Calculated properties

Sr4FeCu2ZnGe4 (P3m1, trigonal) by r²SCAN → conventional cell volume 287.5 Å³, number of formula units Z 1, volume per atom 23.96 Å³
TiTaV4 (F-43m, cubic) by GGA-PBE → conventional cell volume (Z = 4) 359.8 Å³, volume per atom 14.99 Å³
Y3Ni4 (Cmcm, orthorhombic) by r²SCAN → conventional cell volume 507.9 Å³, number of formula units Z 4, volume per atom 18.14 Å³
SrMg(SO4)2 (R-3, rhombohedral) by r²SCAN → conventional cell volume (hexagonal axes) 423.0 Å³, number of formula units Z 3
AuBO2 (Fmmm, orthorhombic) by GGA-PBEsol → conventional cell volume 439.4 Å³, number of formula units Z 8, volume per atom 13.73 Å³
Mg2ZnO3 (P-3m1) by r²SCAN → conventional cell volume (Z = 2) 113.2 Å³
YSc5Ga6 (Immm, orthorhombic) by r²SCAN → conventional cell volume (Z = 2) 463.0 Å³
NiAu5Cu6 (Cmmm) by GGA-PBEsol → conventional cell volume (24 atoms) 328.0 Å³